{"compound": "YAlGeO5", "space_group": "Pbam", "system": "electrons", "method": "HSE06+SOC", "thermoelectric power (TEP) at 600 K with doping of 1e+18 per cubic centimetre [μV/K]": -490, "thermoelectric power (TEP) at 600 K with doping of 1e+19 per cubic centimetre [μV/K]": -295, "thermoelectric power (TEP) at 600 K with doping of 1e+20 per cubic centimetre [μV/K]": -122}
{"compound": "Sr2Al2SiO7", "space_group": "P21", "system": "electrons", "method": "HSE06+SOC", "thermoelectric power (TEP) at 600 K with doping of 1e+18 per cubic centimetre [μV/K]": -476, "thermoelectric power (TEP) at 600 K with doping of 1e+19 per cubic centimetre [μV/K]": -281, "thermoelectric power (TEP) at 600 K with doping of 1e+20 per cubic centimetre [μV/K]": -112}